Computed values

According to r2SCAN+SOC, conduction-band electrons in BWO (Bi2WO6) in C2/m has a S (300 K, doping 1e+18 cm⁻³) of -690 μV K⁻¹, a S (300 K, doping 1e+19 cm⁻³) of -491 μV K⁻¹, a S (300 K, doping 1e+20 cm⁻³) of -292 μV K⁻¹ and a S (300 K, doping 1e+21 cm⁻³) of -92 μV K⁻¹.

According to HSE06+SOC, holes in AlTaO4 in C2/m has a S (300 K, doping 1e+18 cm⁻³) of 702 μV K⁻¹, a S (300 K, doping 1e+19 cm⁻³) of 504 μV K⁻¹, a S (300 K, doping 1e+20 cm⁻³) of 309 μV K⁻¹ and a S (300 K, doping 1e+21 cm⁻³) of 134 μV K⁻¹.

At the r2SCAN+SOC level, hole-type charge carriers in potassium hexafluoropalladate(IV) (K2PdF6) in P-3m1 (remark: The holes are so heavy that they may hop rather than move in bands, which the calculation assumes) shows a S (300 K, doping 1e+18 cm⁻³) of 803 μV K⁻¹, a S (300 K, doping 1e+19 cm⁻³) of 604 μV K⁻¹, a S (300 K, doping 1e+20 cm⁻³) of 406 μV K⁻¹ and a S (300 K, doping 1e+21 cm⁻³) of 208 μV K⁻¹.

At the HSE06+SOC level, hole-type charge carriers in gamma0-lithium magnesium orthosilicate (remark: The holes are so heavy that they may hop rather than move in bands, which the calculation assumes) shows a S (300 K, doping 1e+18 cm⁻³) of 756 μV K⁻¹, a S (300 K, doping 1e+19 cm⁻³) of 557 μV K⁻¹, a S (300 K, doping 1e+20 cm⁻³) of 359 μV K⁻¹ and a S (300 K, doping 1e+21 cm⁻³) of 164 μV K⁻¹.

According to r2SCAN+SOC, conduction-band electrons in shirokshinite (KNaMg2Si4O10F2) has a S (300 K, doping 1e+18 cm⁻³) of -405 μV K⁻¹, a S (300 K, doping 1e+19 cm⁻³) of -214 μV K⁻¹ and a S (300 K, doping 1e+20 cm⁻³) of -69 μV K⁻¹.

According to r2SCAN+SOC, conduction-band electrons in La3YSc4O12 in Pm has a S (300 K, doping 1e+18 cm⁻³) of -566 μV K⁻¹, a S (300 K, doping 1e+19 cm⁻³) of -370 μV K⁻¹, a S (300 K, doping 1e+20 cm⁻³) of -186 μV K⁻¹ and a S (300 K, doping 1e+21 cm⁻³) of -69 μV K⁻¹.

At the HSE06+SOC level, conduction-band electrons in Mg6SeS5 in C2/m shows a S (300 K, doping 1e+18 cm⁻³) of -449 μV K⁻¹, a S (300 K, doping 1e+19 cm⁻³) of -255 μV K⁻¹, a S (300 K, doping 1e+20 cm⁻³) of -93 μV K⁻¹ and a S (300 K, doping 1e+21 cm⁻³) of -25 μV K⁻¹.

At the r2SCAN+SOC level, hole-type charge carriers in AlSiP in P3m1 shows a S (300 K, doping 1e+18 cm⁻³) of 519 μV K⁻¹, a S (300 K, doping 1e+19 cm⁻³) of 325 μV K⁻¹, a S (300 K, doping 1e+20 cm⁻³) of 150 μV K⁻¹ and a S (300 K, doping 1e+21 cm⁻³) of 45 μV K⁻¹.